Compound	Symmetry	System	Functional	Remark	Result	lab value
ordered Cs1.5Rb0.5Po	P-4m2, no. 115	-	r2SCAN+rVV10	-	energy above the hull (EAH) 36 meV per atom; cohesive energy E_c 2.43 eV/atom; crystallographic density D_x 4.18 g/cm³; SOC-corrected formation energy -1.032 eV/atom	-
calcite-type FeBO3	R-3c	-	PBE+U	the highest of several in any direction	ω_LO(Γ) 1302 cm⁻¹	-
CoGe	P63/mmc, no. 194	-	r2SCAN	-	Co–Ge nearest-neighbor distance 2.38 Å	-
Rb4SnGeTe6	P1, no. 1	-	r2SCAN+rVV10	-	Rb 4p PDOS per atom integrated over occupied states 6.0; occupied Rb 4p band centre relative to the VBM -10.75 eV; Sn 5s PDOS per atom integrated over occupied states 1.3; occupied Sn 5s band centre relative to the VBM -7.58 eV; Sn 5p PDOS per atom integrated over occupied states 2.3; Ge 4s PDOS per atom integrated over occupied states 1.4	-
Fe5NiPt4	Pmmm, no. 47	-	r2SCAN	-	elastic stiffness C11 374 GPa; elastic stiffness C12 161 GPa; elastic stiffness C13 104 GPa; elastic stiffness C22 309 GPa; elastic stiffness C23 171 GPa; elastic stiffness C33 346 GPa	-
BeCdSi2As4	I-4, no. 82	-	r2SCAN	-	hole–LO-phonon Fröhlich coupling α_h 0.143; polaron binding energy E_p (holes) 5.9 meV; hole-polaron mass m_pol 0.35 m₀; mean LO phonon frequency ω_LO 41 meV	-
c-In2O3	-	pair made of C on the O site and H in an interstitial position	r2SCAN	the host may rearrange around C_O–H_i(+3)	metastable (4+/3+) CTL above the VBM 0.61 eV; metastable (3+/2+) CTL above the VBM 1.34 eV	-
Ta7V6	R-3m, no. 166	-	r2SCAN	-	optical absorption per unit volume of a small spherical particle in water between 400 and 700 nm 9.8 μm²/μm³; optical absorption per unit volume of a small spherical particle in water between 700 and 1350 nm 3.2 μm²/μm³	-
Ca2HfS4	Cmmm	electrons	HSE06 with spin–orbit coupling	-	peak thermoelectric power factor per relaxation time at 300 K for a thermopower magnitude of 100 μV/K or more 7.7 ×10¹⁰ W/(m K² s)	-
a-Nb2O5	-	Ni in an interstitial position, E_F = E_VBM, μ_Ni = E(fcc Ni) per atom, average over sites	r2SCAN	the same calculation in HSE06 failed its lab check; a learned potential made the glass	ΔE_f (charge state +3) -4.86 eV; ΔE_f (charge state +2) -4.04 eV; ΔE_f (charge state +1) -1.40 eV; ΔE_f (charge state 0) 1.81 eV	-
SrCuSn2(1 1 0) slab	Cmcm, no. 63	terminated by Sr over Sn	r2SCAN	-	out-of-plane displacement of outer strontium atoms (positive away from the slab centre) -0.26 Å	-
YPtCu	Cmcm	-	r2SCAN	-	Y 4d projected DOS at the Fermi level (states/eV per Y atom) 0.60; Pt 5d projected DOS at the Fermi level (states/eV per Pt atom) 0.14; Cu 3d projected DOS at the Fermi level (states/eV per Cu atom) 0.13	-
Li2(BF4)F	I41/amd, no. 141	p-type conduction	r2SCAN with spin–orbit coupling	The holes are so heavy that they may hop rather than move in bands, which the calculation assumes	peak thermoelectric power factor per relaxation time at 300 K 5.5 ×10¹⁰ W/(m K² s); peak thermoelectric power factor per relaxation time at 600 K 4.9 ×10¹⁰ W/(m K² s); peak thermoelectric power factor per relaxation time at 900 K 4.5 ×10¹⁰ W/(m K² s)	-
VCr(1 1 0) slab	Imma, no. 74	slab thickness = 5.8 Å	LDA	-	near-Fermi-level density of states (DOS, window half-width ≈ 0.2 eV) 1.264 states/eV per atom	-
Ta2Pt3Zn	P4/mmm	-	r2SCAN	-	optical absorption per unit volume of a small spherical particle in water between 400 and 700 nm 14 μm²/μm³; optical absorption per unit volume of a small spherical particle in water between 700 and 1350 nm 3.9 μm²/μm³	-
LiSH	Ama2, no. 40	-	r2SCAN	-	H–S nearest-neighbor distance 1.34 Å; Li–S nearest-neighbor distance 2.49 Å	-
Na2EuZnSb2	Pmc21, no. 26	-	r2SCAN+rVV10	-	Eu local moment 6.86 μ_B	-
CsRbNi2Cr3O12	P213, no. 198	-	r2SCAN+U	-	crystallographic density D_x 4.08 g/cm³; ΔE vs. competing phases -15 meV per atom	-
brandtite (Ca2Mn(AsO4)2·2H2O)	-	-	r2SCAN+U	-	G-modulus 37.9 GPa; tensile modulus 97.6 GPa; transverse contraction ratio 0.29; crystallographic density D_x 3.62 g/cm³; bulk modulus 75.7 GPa; A_U 0.36	density = 3.7 g/cm³ (brandtite, calculated from X-ray cell)
calcite-type InBO3	R-3c	In vacancy	r2SCAN with HSE06 band edges	further charges may be stable	zero-phonon line energy E_ZPL for capture of an electron by the defect with charge -2 2.02 eV; E_rel (e⁻ capture at q = -2) 1.31 eV; average phonon energy for electron capture in charge state -2 91 meV; Huang–Rhys factor (lower bound) for electron capture in the -2 charge state 14.4; classical energy barrier to non-radiative electron capture by the defect in charge state -2 0.10 eV	-
BaZrO3/BaSn0.25Zr0.75O3 interface (substrate: BaSn0.25Zr0.75O3(001))	-	-	a dielectric-dependent hybrid with spin–orbit coupling	-	valence band offset of BaZrO3 with respect to BaSn0.25Zr0.75O3 0.014 eV; calculated bandgap of BaZrO3 5.204 eV; calculated bandgap of BaSn0.25Zr0.75O3 5.434 eV	-
BiNiO(AsO4)	P-1, no. 2	-	r2SCAN+U	-	Bi 6s PDOS per atom integrated over occupied states 1.7; occupied Bi 6s band centre relative to the VBM -8.21 eV; Bi 6p PDOS per atom integrated over occupied states 1.4; occupied Bi 6p band centre relative to the VBM -3.61 eV; Ni 3d PDOS per atom integrated over occupied states 8.2; occupied Ni 3d band centre relative to the VBM -2.30 eV	-
MgInCr4Se8	F-43m, no. 216	-	r2SCAN	-	mean energy of the filled selenium 4p states measured from the Fermi level -3.87 eV	-
Sc2ZnGeN4	I-4, no. 82	-	HSE06	-	lattice parameter a 4.685 Å; unit cell dimension c 9.368 Å; crystallographic density D_x 4.586 g/cm³; mean nearest-neighbor separation 1.955 Å	-
SrGeF6(11-20) slab	R-3m, no. 166	slab thickness = 7.1 Å	HSEsol	-	calculated minimum direct band gap 8.394 eV	-
Ca4YScN4	P3m1, no. 156	-	r2SCAN	-	G-modulus 24 GPa; tensile modulus 63 GPa	-
ScHfAs2	I41/amd	-	r2SCAN	-	ρ × λ (worst axis) 18.3 ×10⁻¹⁶ Ω m²	-
VPd2Ni	P4/mmm, no. 123	-	PBEsol	-	ΔE_f -0.1 eV/atom	-
C16H22N2O4S	P1, no. 1	at p = 2 GPa	rVV10	-	harmonic mean of the directional hole effective masses 1.074 m₀	-
Rb3Cu2InF9	C2/m, no. 12	-	r2SCAN+U	-	ΔE_f -2.5 eV/atom	-
Ta6FeRu	I4/mmm, no. 139	-	r2SCAN	-	electronic density of states at the Fermi level N(E_F) 0.46 per eV per atom	-
Zr2Ni	I4/mcm	gap: HSE06	Meep, on PBEsol	-	reticle-induced offset in best focus between two pitches 12.5 nm; dense-line contrast of the mask 92.4 %	-